{"formula": "Zr4FeRh3", "sg": "P4/mmm", "xc": "r2SCAN", "principal component of the electric field gradient at the iron site [×10²¹ V/m²]": 1.55, "iron electric field gradient (EFG) asymmetry parameter": 0.00}
{"formula": "hexagonal SrAs(10-10) grown on tetragonal CuGaS2(103)", "xc": "r2SCAN+rVV10", "separation work [J m⁻²]": 1.42, "minimum atom–atom distance between film and substrate [angstrom]": 2.31, "interface dipole potential [eV]": -3.07}
{"formula": "Y3AlVS7", "sg": "P63", "case": "at 600 K", "xc": "r2SCAN", "3rd-order/2nd-order force ratio in percent for thermal displacements with classical statistics": 24, "% of heat-carrying phonon scattering from 4ph processes": 10, "Wigner coherence term as a percentage of total κL": 27}
{"formula": "La3Zn2In", "sg": "Cmmm", "xc": "r2SCAN", "Fermi-level DOS projected onto La 5d orbitals (per eV per La atom)": 1.52, "Fermi-level DOS projected onto La 4f orbitals (per eV per La atom)": 0.16, "Fermi-level DOS projected onto Zn 3d orbitals (per eV per Zn atom)": 0.018, "Fermi-level DOS projected onto In 5s orbitals (per eV per In atom)": 0.042, "Fermi-level DOS projected onto In 5p orbitals (per eV per In atom)": 0.91}
{"formula": "SrLi2SiSSe3", "sg": "Cm", "xc": "GW (G0W0 from r2SCAN)", "computed band gap [eV]": 3.7}
{"formula": "green phase BaY2CuO5", "xc": "r2SCAN+U", "molecular-field ordering temperature [K]": 23, "ΘCW [K]": -25, "spin-wave bandwidth [meV]": 13, "maximum magnon velocity [km s⁻¹]": 10, "magnon velocity (minimum) [km s⁻¹]": 0.99, "expt.": "Curie-Weiss temperature = -35 K (green phase, static magnetic susceptibility)"}
{"formula": "RbZr2Se6", "sg": "Immm", "xc": "r2SCAN+rVV10", "Rb 4p orbital occupancy per atom": 6.0, "DOS-weighted average of E − EF over occupied Rb 4p states [eV]": -11.97, "Zr 4d orbital occupancy per atom": 2.7, "Se 4p orbital occupancy per atom": 4.5, "DOS-weighted average of E − EF over occupied Se 4p states [eV]": -3.32}
{"formula": "MoSeS", "sg": "P-3m1", "xc": "PBEsol, with the gap widened to HSE06's", "high-frequency dielectric constant with the band gap corrected to the HSE06 value": 11.1, "static dielectric constant with the band gap corrected to the HSE06 value": 11.4}
{"formula": "HfS2", "sg": "R-3m", "case": "Zr on Hf's site, in the growth that favours it most", "xc": "r2SCAN+rVV10 with HSE06 band edges", "formation energy (charge 0, Fermi level at VBM) [eV]": 0.07}
{"formula": "Co3As", "sg": "Pm-3n", "xc": "PBEsol+DMFT", "largest screened d-shell local moment in the paramagnetic phase [Bohr magnetons]": 0.744, "maximum equal-time d-shell moment [Bohr magnetons]": 1.550, "quasiparticle mass renormalization": 2.249}
{"formula": "Ni2ZrSnO6", "sg": "R3", "case": "calculated at 300 K", "xc": "r2SCAN+U", "median phonon mean free path for heat conduction [nm]": 89, "median vg (heat carriers) [km s⁻¹]": 3.4, "median relaxation time of heat-carrying phonons [ps]": 19}
{"formula": "Eu3Ag2In9", "sg": "Immm", "xc": "r2SCAN", "largest local spin moment inside an integration sphere [Bohr magnetons]": 6.94}
{"formula": "NiO2", "sg": "R-3m", "case": "electrons", "xc": "HSE06 + spin-orbit coupling", "Seebeck coefficient at 900 K and a carrier concentration of 1e+18 cm⁻³ [μV K⁻¹]": -790, "Seebeck coefficient at 900 K and a carrier concentration of 1e+19 cm⁻³ [μV K⁻¹]": -591, "Seebeck coefficient at 900 K and a carrier concentration of 1e+20 cm⁻³ [μV K⁻¹]": -394, "Seebeck coefficient at 900 K and a carrier concentration of 1e+21 cm⁻³ [μV K⁻¹]": -206}
{"formula": "margarosanite (Ca2PbSi3O9)", "xc": "r2SCAN", "vib. free energy (50 K) [meV per atom]": 82, "vib. free energy (100 K) [meV per atom]": 80, "vib. free energy (200 K) [meV per atom]": 72, "vib. free energy (298 K) [meV per atom]": 56, "vib. free energy (600 K) [meV per atom]": -24, "vib. free energy (1000 K) [meV per atom]": -184}
{"formula": "Ti2TaMo2", "sg": "R-3m", "xc": "r2SCAN", "remark": "the magnetic order is undecided", "maximum on-site magnetic moment [Bohr magnetons]": 0.10, "Js [T]": 0.04, "magnitude of the spin polarization at the Fermi level [%]": 3, "energy by which FM order is favored over the best competing order [meV per magnetic atom]": 0.0}
{"formula": "RbUTaO6", "sg": "Imma", "xc": "r2SCAN + spin-orbit coupling", "r²SCAN energy gap with spin-orbit interaction [eV]": 1.71}